Compound, Symmetry, Theory, Result, observed
BaPdZnGe2, I-4m2, r2SCAN, hull distance 58 meV atom⁻¹; atomisation energy per atom 3.63 eV/atom; N(EF) 0.36 per eV per atom; Sommerfeld constant without mass enhancement 4.20 mJ/(mol K²); mass density 7.07 g/cc, -
cubic FeRh₁₂B₆, #204, r2SCAN, hull distance 54 meV atom⁻¹; atomisation energy per atom 5.91 eV/atom; N(EF) 0.47 per eV per atom; Sommerfeld constant without mass enhancement 21.1 mJ/(mol K²); mass density 10.36 g/cc, -
tetragonal Ba₂RhCuN, #123, r2SCAN+rVV10, hull distance 60 meV atom⁻¹; atomisation energy per atom 4.22 eV/atom; N(EF) 0.40 per eV per atom; Sommerfeld constant without mass enhancement 4.70 mJ/(mol K²); mass density 6.25 g/cc, -
orthorhombic Ta₃WIr₄, #47, r2SCAN, hull distance 19 meV atom⁻¹; atomisation energy per atom 8.12 eV/atom; N(EF) 0.53 per eV per atom; Sommerfeld constant without mass enhancement 10.00 mJ/(mol K²); mass density 19.89 g/cc; spin-orbit-corrected formation energy per atom -0.581 eV/atom, -
orthorhombic Y₅Ge₆, #65, r2SCAN, hull distance 45 meV atom⁻¹; atomisation energy per atom 4.85 eV/atom; N(EF) 0.38 per eV per atom; Sommerfeld constant without mass enhancement 9.9 mJ/(mol K²); mass density 5.95 g/cc, -
Sr2Pt3Zn6, P-62m, r2SCAN, hull distance 71 meV atom⁻¹; atomisation energy per atom 3.24 eV/atom; N(EF) 0.34 per eV per atom; Sommerfeld constant without mass enhancement 8.8 mJ/(mol K²); mass density 8.85 g/cc; spin-orbit-corrected formation energy per atom -0.538 eV/atom, -
Zr4NbC4, I4/m, r2SCAN, hull distance 64 meV atom⁻¹; atomisation energy per atom 7.48 eV/atom; N(EF) 0.48 per eV per atom; Sommerfeld constant without mass enhancement 10.08 mJ/(mol K²); mass density 6.62 g/cc, -
hexagonal Ta₂Te₃S, #187, r2SCAN+rVV10, hull distance 89 meV atom⁻¹; atomisation energy per atom 5.10 eV/atom; N(EF) 0.51 per eV per atom; Sommerfeld constant without mass enhancement 7.26 mJ/(mol K²); mass density 8.50 g/cc; spin-orbit-corrected formation energy per atom -0.551 eV/atom, -
rhombohedral Ga₁₂Al₆Sn, #166, r2SCAN, hull distance 85 meV atom⁻¹; atomisation energy per atom 3.01 eV/atom; N(EF) 0.33 per eV per atom; Sommerfeld constant without mass enhancement 15.0 mJ/(mol K²); mass density 5.24 g/cc; spin-orbit-corrected formation energy per atom 0.085 eV/atom, -
hexagonal Mg₁₃Ag₃, #187, r2SCAN, hull distance 29 meV atom⁻¹; atomisation energy per atom 2.00 eV/atom; N(EF) 0.29 per eV per atom; Sommerfeld constant without mass enhancement 10.7 mJ/(mol K²); mass density 3.25 g/cc, -
orthorhombic Ni₇Pt₃, #25, r2SCAN, hull distance 70 meV atom⁻¹; atomisation energy per atom 4.99 eV/atom; N(EF) 1.07 per eV per atom; Sommerfeld constant without mass enhancement 25.2 mJ/(mol K²); mass density 13.58 g/cc; spin-orbit-corrected formation energy per atom -0.024 eV/atom, "Pt0.3Ni0.7 (alloy, Fm-3m): formation enthalpy -7.811 kJ/mol (298 K, solid solution, from solid Pt and Ni)"
tetragonal Co₄NiPt₄, #139, r2SCAN, hull distance 54 meV atom⁻¹; atomisation energy per atom 5.22 eV/atom; N(EF) 0.75 per eV per atom; Sommerfeld constant without mass enhancement 15.84 mJ/(mol K²); mass density 15.24 g/cc; spin-orbit-corrected formation energy per atom -0.074 eV/atom, -